DFT results

- Pd$_3$In$_2$Sb in Cmcm, no. 63: r²SCAN CIELAB lightness 81, redness (a*) 1, CIE b* 3, CIELAB chroma 3
- Mg$_5$Ni$_9$P$_7$ in P$\bar{6}$, no. 174: r²SCAN CIELAB lightness 70, redness (a*) 4, CIE b* 4, CIELAB chroma 6
- Ir2Ga9 in Pc: r²SCAN CIELAB lightness 80, redness (a*) 1, CIE b* -2, CIELAB chroma 2
- PtTi$_2$Te$_6$ in P$\bar{3}$1m, no. 162: r2SCAN+rVV10 CIELAB lightness 70, redness (a*) 1, CIE b* -6, CIELAB chroma 6
- Ba$_2$Au$_3$Ga in Fmmm, no. 69: r²SCAN CIELAB lightness 79, redness (a*) -3, CIE b* 5, CIELAB chroma 6
- Sn3Sb2Se6 in P-3: r2SCAN+rVV10 CIELAB lightness 71, redness (a*) 2, CIE b* -3, CIELAB chroma 3
- La$_2$Ni$_3$AgSi$_4$ in P$\bar{4}$m2, no. 115: r²SCAN CIELAB lightness 73, redness (a*) 1, CIE b* 0.00, CIELAB chroma 1
- YRh$_5$P$_2$ in Immm, no. 71: r²SCAN CIELAB lightness 79, redness (a*) 4, CIE b* -1, CIELAB chroma 4
- TbNiAl in P-62m: r²SCAN CIELAB lightness 79, redness (a*) -3, CIE b* 0.00, CIELAB chroma 3
- TaCoRu$_2$ in P4/mmm, no. 123: r²SCAN CIELAB lightness 82, redness (a*) 0.00, CIE b* -1, CIELAB chroma 1
- BaPdZnIn$_2$ in P4/nmm, no. 129: r²SCAN CIELAB lightness 86, redness (a*) -3, CIE b* 18, CIELAB chroma 19
- TiNbSb in Pnma, no. 62: r²SCAN CIELAB lightness 78, redness (a*) 1, CIE b* 2, CIELAB chroma 2
- MgZn$_3$Al in P2$_1$/m, no. 11: r²SCAN CIELAB lightness 91, redness (a*) -1, CIE b* -2, CIELAB chroma 2
- GaAlGe in F$\bar{4}$3m, no. 216: r²SCAN CIELAB lightness 96, redness (a*) -1, CIE b* 1, CIELAB chroma 2
- Zr$_6$Ga$_2$B in P$\bar{6}$2m, no. 189: r²SCAN CIELAB lightness 77, redness (a*) 3, CIE b* 5, CIELAB chroma 6
- MgHf$_3$Zr$_4$N$_8$ in R$\bar{3}$m, no. 166: r²SCAN CIELAB lightness 92, redness (a*) -11, CIE b* 38, CIELAB chroma 39
- SrYB₁₂ in Fm3̄m, no. 225: r²SCAN CIELAB lightness 52, redness (a*) -7, CIE b* -13, CIELAB chroma 14
- La2Mg2Co in P4/mmm: r²SCAN CIELAB lightness 78, redness (a*) 3, CIE b* 7, CIELAB chroma 7
- Sr$_2$Ag$_4$In$_5$ in Immm, no. 71: r²SCAN CIELAB lightness 87, redness (a*) -1, CIE b* 2, CIELAB chroma 2
- Sr$_2$CaZn$_4$Ga$_3$ in P$\bar{4}$m2, no. 115: r²SCAN CIELAB lightness 81, redness (a*) 0.00, CIE b* -1, CIELAB chroma 1
- Pd$_{15}$InSn$_4$ in P4/mmm, no. 123: r²SCAN CIELAB lightness 85, redness (a*) -1, CIE b* 4, CIELAB chroma 4
- BaScOsO$_6$ in P312, no. 149: r²SCAN CIELAB lightness 57, redness (a*) -3, CIE b* -8, CIELAB chroma 8
- EuPd$_3$B in Pm$\bar{3}$m, no. 221: r²SCAN CIELAB lightness 78, redness (a*) -10, CIE b* 9, CIELAB chroma 14
- Nb$_6$MoRu$_5$ in Immm, no. 71: r²SCAN CIELAB lightness 82, redness (a*) -2, CIE b* -2, CIELAB chroma 3